Computed values

MgNiFe4O8 [R3m] was studied in r2SCAN+U and HSE06 (remark: signs depend on the cell's orientation), where its piezoelectric matrix element d15 (strain-charge form) equals -1.0 pC/N, its piezoelectric matrix element d22 (strain-charge form) equals 1.3 pC/N, its piezoelectric matrix element d31 (strain-charge form) equals -0.8 pC/N and its piezoelectric matrix element d33 (strain-charge form) equals 1.9 pC/N. SrAu2Al5 [Immm] was studied in DFT (r2SCAN), where its elastic constant C11 equals 151 GPa, its elastic constant C12 equals 58.9 GPa, its elastic constant C13 equals 42.2 GPa, its elastic constant C22 equals 166 GPa, its elastic constant C23 equals 57.1 GPa and its elastic constant C33 equals 171 GPa.